{"formula": "CrB-type YSi", "sg": "Cmcm, #63", "case": "+1.6% [100] uniaxial strain, lateral dimensions fixed", "xc": "PET-OMat-S (machine-learned potential)", "lowest optical phonon frequency at Γ (imaginary shown as negative) [cm⁻¹]": 139.9}
{"formula": "MgLa2Y", "sg": "P4mm, #99", "xc": "r²SCAN", "near-Fermi-level density of states (DOS, window half-width ≈ 0.2 eV) [states/eV per atom]": 1.257, "average band velocity magnitude at EF [10⁵ m/s]": 2.905}
{"formula": "CoPt3O6", "sg": "Cmmm", "xc": "GW (G0W0 from r²SCAN)", "calculated minimum vertical gap between the valence and conduction bands [eV]": 1.28, "bandgap calculated with spin–orbit coupling (SOC) [eV]": 1.21, "quasiparticle weight at the valence band maximum": 0.72, "quasiparticle residue at the bottom of the conduction band": 0.73}
{"formula": "La12Ni6Au", "sg": "Im-3, #204", "xc": "r²SCAN", "unscreened intraband plasma energy [eV]": 2.08, "lowest plasmon energy [eV]": 10.58, "plasmonic quality factor −ε1/ε2 at 633 nm": 0.49, "total solar absorptance of an opaque surface [%]": 36, "fraction of daylight transmitted by a 10-nm-thick film [%]": 27, "average imaginary part of the interband relative permittivity (800–2500 nm)": 54}
{"formula": "LaTe", "sg": "P63/mmc", "xc": "r²SCAN+rVV10", "imaginary part of the dielectric constant due to interband transitions at 0.5 eV": 10, "imaginary part of the dielectric constant due to interband transitions at 0.75 eV": 43, "imaginary part of the dielectric constant due to interband transitions at 1 eV": 18, "imaginary part of the dielectric constant due to interband transitions at 1.25 eV": 15, "imaginary part of the dielectric constant due to interband transitions at 1.5 eV": 13, "imaginary part of the dielectric constant due to interband transitions at 2 eV": 4.0}
{"formula": "Cs5CuBi2 (11-20)", "sg": "R-3m, #166", "case": "film 6.4 angstroms in thickness", "xc": "r²SCAN", "valence band maximum below the vacuum level [eV]": 1.52}
{"formula": "CdAl2GeO6", "sg": "C2/c", "xc": "r²SCAN shifted to the HSE06 gap", "n (λ = 589 nm, E at 5° to a)": 1.73, "refractive index along the b axis at 589 nm": 1.75, "index of refraction at 589 nm almost perpendicular to the ab-plane": 1.80}
{"formula": "Th3AsN3", "sg": "R-3", "xc": "r²SCAN", "nearest-neighbour bond length d(Th–N) [Å]": 2.37, "nearest-neighbour bond length d(Th–As) [Å]": 3.11}